Calculated properties

r2SCAN+rVV10 gives ordered Rb0.5Li0.5Br0.5Cl0.5 in Cmcm a unit cell volume (16 atoms) of 448.5 Å³.

PET-OMAD-S (machine-learned potential) predicts that Al5 C4 Zr1 in P3m1 has a unit cell volume (Z = 1) of 125.0 Å³.

DFT-PBEsol gives C3 Ge3 Hf5 Pb1 in P3m1 a unit cell volume of 236.9 Å³ and a number of formula units Z of 1.

r2SCAN+SOC gives As2 Hf1 Mg1 in C2/m a unit cell volume (8 atoms) of 164.0 Å³ and a volume per atom of 20.50 Å³.

DFT-PBEsol gives ordered BeHg0.5Zn0.5S2 in P3m1 a unit cell volume (8 atoms) of 143.0 Å³.

DFT-HSE06 predicts that Mg2TiAl in P4/mmm has a unit cell volume (4 atoms) of 73.08 Å³.

DFT-PBEsol gives Au1 Ge1 Sb1 in F-43m a unit cell volume of 274.8 Å³ and a number of formula units Z of 4.

DFT-PBE predicts that Mg1 O2 V1 in R-3m has a unit cell volume (hexagonal axes, Z = 3) of 120.7 Å³.